Simulation summary

Ra2RhNbO6 in Fm-3m by r²SCAN => volume of the conventional unit cell (Z = 4) 551.6 Å³, volume per atom 13.79 Å³
Ni$_2$CuAg$_5$Al$_2$ in Pm, No. 6 by GGA-PBEsol => cell volume (10 atoms) 147.2 Å³, volume per atom 14.72 Å³
SrZnGa$_4$ in P6/mmm, No. 191 by GGA-PBEsol => cell volume V 120.4 Å³, number of atoms in the cell 6
Ca$_2$PtGa$_{10}$ in I4/mmm, No. 139 by r²SCAN => conventional cell volume 499.2 Å³, number of atoms in the cell 26, volume per atom 19.20 Å³
rutile WO2 in P42/mnm by OFR2 => unit cell volume 66.25 Å³, number of formula units Z 2, volume per atom 11.04 Å³
CsCoO$_2$ in I$\bar{4}$2d, No. 122 by r2SCAN+rVV10 => cell volume V (16 atoms) 276.0 Å³
Nb2W5 in C2/m by r²SCAN => cell volume (14 atoms) 228.6 Å³, volume per atom 16.33 Å³
SnO2 in C2221 by r²SCAN => volume of the unit cell (Z = 8) 545.9 Å³
KNi$_2$In$_9$ in P6/mmm, No. 191 by r2SCAN+rVV10 => unit cell volume (Z = 1) 281.8 Å³
Ni$_3$B$_2$MnO$_8$ in Pmc2$_1$, No. 26 by PBE+U => volume of the conventional unit cell 268.2 Å³, number of formula units Z 2
WMoO6 in P4cc by MACE-MPA-0 (machine-learned potential) => unit-cell volume 230.7 Å³, number of formula units Z 2
LuNi$_2$B$_2$C in Fmmm, No. 69 by DFT-LDA => volume of the unit cell 240.3 Å³, number of formula units Z 4
ZrTi$_2$Ru in P4/mmm, No. 123 by r²SCAN => unit cell volume (4 atoms) 68.48 Å³, volume per atom 17.12 Å³
CuGaTiSe$_3$ in Cmcm, No. 63 by r²SCAN => unit cell volume (24 atoms) 488.4 Å³
Sc$_4$GeTe$_3$ in Cmmm, No. 65 by r2SCAN+rVV10 => unit-cell volume 386.9 Å³, number of formula units Z 2
K$_2$PbZnO$_4$ in P2/c, No. 13 by r²SCAN => conventional cell volume (Z = 2) 227.4 Å³, volume per atom 14.21 Å³
CaPbCdHfO$_6$ in R3, No. 146 by r²SCAN => unit cell volume (hexagonal axes, Z = 3) 414.0 Å³
RuNiGe4 in R-3m by r²SCAN => cell volume (hexagonal axes) 288.8 Å³, number of atoms in the cell 18
KSc$_2$F$_7$ in Cmmm, No. 65 by DFT-LDA => unit cell volume (Z = 2) 264.0 Å³
Cd$_2$P$_2$Se$_6$ in R$\bar{3}$, No. 148 by r²SCAN => conventional cell volume (hexagonal axes, Z = 3) 787.5 Å³, volume per atom 26.25 Å³
Zr$_4$C$_3$P in R$\bar{3}$m, No. 166 by GGA-PBEsol => conventional cell volume (hexagonal axes, 24 atoms) 335.2 Å³, volume per atom 13.97 Å³
Ca$_8$Pt$_7$VF$_{48}$ in R$\bar{3}$, No. 148 by r2SCAN0 => volume of the conventional unit cell (hexagonal axes, Z = 3) 2865 Å³
MnReO$_4$ in P$\bar{1}$, No. 2 by r2SCAN+U => unit-cell volume 135.1 Å³, number of formula units Z 2
BaCdAu$_2$Ga in I$\bar{4}$m2, No. 119 by AM05 => unit-cell volume (10 atoms) 237.7 Å³
ZrTiNb4N6 in C2 by GGA-PBEsol => volume of the conventional unit cell (24 atoms) 252.2 Å³, volume per atom 10.51 Å³
Cs$_3$Ba$_2$Be$_3$F$_{13}$ in P6$_3$/m, No. 176 by r²SCAN => unit cell volume 724.1 Å³, number of formula units Z 2
Ca2PtAu3Sn4 in P-4m2 by r²SCAN => unit cell volume (10 atoms) 238.3 Å³
alpha-quartz SiO$_2$ in P3$_2$21, No. 154 by non-SCC DFTB (tight binding) => volume of the conventional unit cell 110.7 Å³, number of formula units Z 3
clausthalite (PbSe) by rVV10 => cell volume 244.0 Å³, number of atoms in the cell 8
LaNaOSe in P4/nmm, No. 129 by optB88-vdW => unit cell volume 171.2 Å³, number of formula units Z 2
MgRh$_4$Al$_3$ in Cmmm, No. 65 by PET-MAD-S 1.6 (machine-learned potential) => unit-cell volume 216.3 Å³, number of formula units Z 2
CSe in Pnma, No. 62 by vdW-DF2 => unit cell volume 248.7 Å³, number of atoms in the cell 8